Calculations on BaLiO4V (space group No. 82) with r2SCAN yield a ρ of 3.98 g/cm³, an energy relative to competing phases of 37 meV per atom and a cohesion energy of 5.69 eV per atom.

With r²SCAN+rVV10, we obtain for Au2CsPS4 (space group No. 23) a ρ of 5.31 g/cm³, an energy relative to competing phases of 40 meV per atom and a cohesion energy of 3.56 eV per atom.

Calculations on BeO4SiZn (space group No. 24) with r2SCAN yield a ρ of 4.14 g/cm³, an energy relative to competing phases of 69 meV per atom and a cohesion energy of 5.61 eV per atom.

Calculations on AsCaLi (space group No. 194) with r²SCAN+rVV10 yield a ρ of 3.30 g/cm³, an energy relative to competing phases of 27 meV per atom and a cohesion energy of 3.51 eV per atom.